First-principles data

Crystal & Space group & Theory & Band centre from the Fermi level (filled shells, Au 5d) [eV] & Electrons per atom (filled shells, Se 4p) & Band centre from the Fermi level (filled shells, Se 4p) [eV] \\
\hline
AgAuBiSe$_3$ & P2$_1$/m & r2SCAN+rVV10 & -4.19 & 4.6 & -2.77 \\